FrCdP in P4/nmm was studied in r2SCAN+rVV10, where its electron eff. mass (ab plane) equals 0.20 m_e and its electron effective mass along c equals 1.2 m_e.

monoclinic MnCsO2 in C2/c, monoclinic was studied in r2SCAN+U, where its E(VB) − E(VB−1) in the spin channel of the valence-band maximum equals 0.00 eV.